DFT results

Calculations on Pd2K3RbP2 [Pm, #6] with r2SCAN+rVV10 yield a unit-cell volume of 211.8 Å³, a number of formula units Z of 1 and a volume per atom of 26.48 Å³. With HSEsol, we obtain for hexagonal La<sub>3</sub>Rh<sub>2</sub>Ga<sub>3</sub> [P-62m] a unit cell volume of 179.7 Å³, a number of atoms in the cell of 8 and a volume per atom of 22.46 Å³. Calculations on AgHf2N [P63/mmc, #194] with r2SCAN+SOC yield a volume of the conventional unit cell (Z = 2) of 128.2 Å³. With BEEF-vdW, we obtain for monoclinic La<sub>3</sub>YAu<sub>4</sub>Sn<sub>4</sub> [C2/m] a volume of the unit cell (24 atoms) of 639.8 Å³ and a volume per atom of 26.66 Å³. Calculations on rhombohedral CdPbTe<sub>2</sub> [R-3m] with DFT-PBEsol yield a conventional cell volume (hexagonal axes) of 361.4 Å³ and a number of formula units Z of 3. With DFT (r2SCAN), we obtain for orthorhombic Y<sub>3</sub>CTe [Cmcm] a unit cell volume (20 atoms) of 470.4 Å³. With DFT-PBEsol, we obtain for orthorhombic CaIrP [Pmc2<sub>1</sub>] a conventional cell volume (12 atoms) of 228.1 Å³. Calculations on orthorhombic KCuO [Cmcm] with r2SCAN+U yield a volume of the conventional unit cell (12 atoms) of 254.0 Å³. With MACE-MPA-0 (machine-learned potential), we obtain for tetragonal HfZrGeSiO<sub>8</sub> [I-4] a unit cell volume of 250.1 Å³ and a number of atoms in the cell of 24. With PET-OMat-S (machine-learned potential), we obtain for hexagonal LuCo<sub>5</sub> [P6/mmm] a cell volume of 80.17 Å³, a number of atoms in the cell of 6 and a volume per atom of 13.36 Å³. Calculations on monoclinic Ti<sub>4</sub>Zn<sub>2</sub>In<sub>5</sub> [P2/m] with DFT (r2SCAN) yield a volume of the conventional unit cell (11 atoms) of 205.0 Å³. With r2SCAN+U, we obtain for spinel LiCr<sub>2</sub>O<sub>4</sub> a volume of the conventional unit cell (56 atoms) of 552.7 Å³. Calculations on monoclinic LiCuGa<sub>2</sub>Se<sub>2</sub>S<sub>2</sub> [C2] with r2SCAN+D3(BJ)-ATM yield a unit cell volume of 324.9 Å³, a number of atoms in the cell of 16 and a volume per atom of 20.31 Å³. With DFT-PBE, we obtain for δ-HfN a unit cell volume (Z = 4) of 94.12 Å³. With DFT (r2SCAN), we obtain for monoclinic InGaSe<sub>3</sub> [C2/m] a volume of the conventional unit cell (20 atoms) of 500.3 Å³. With DFT (r2SCAN), we obtain for tetragonal AgGa<sub>2</sub>Ge [P4/mmm] (remark: doubtful: it relaxed to a cell whose proportions differ from the given one's by over 8%) a volume of the conventional unit cell of 71.91 Å³ and a number of formula units Z of 1. With SG4, we obtain for orthorhombic Pd<sub>2</sub>AgAuZn [Cmcm] a unit cell volume (20 atoms) of 301.5 Å³. With DFT-PBEsol, we obtain for PtCuAl3 [P3m1] a unit cell volume of 76.68 Å³ and a number of formula units Z of 1. Calculations on 3R beta-CuCNS [R3m] with PET-MAD-S 1.6 (machine-learned potential) yield a cell volume (hexagonal axes, 12 atoms) of 203.4 Å³. Calculations on monoclinic Ca<sub>2</sub>InSbO<sub>6</sub> [C2/m] with Hartree-Fock+SOC yield a cell volume V (20 atoms) of 251.4 Å³ and a volume per atom of 12.57 Å³. With SevenNet-l3i5 (machine-learned potential), we obtain for rhombohedral Co<sub>4</sub>Pd<sub>3</sub> [R-3m] a volume of the unit cell (hexagonal axes, 21 atoms) of 273.6 Å³. With DFT-PBEsol, we obtain for La6ZnSnC2 [P4/mmm] a conventional cell volume (Z = 1) of 269.7 Å³. Calculations on monoclinic Fe<sub>3</sub>PdP<sub>4</sub> [Pm] with DFT (r2SCAN) yield a cell volume of 96.96 Å³ and a number of atoms in the cell of 8. With DFT (r2SCAN), we obtain for tetragonal NbAlC [P4/nmm] a cell volume of 78.41 Å³ and a number of formula units Z of 2.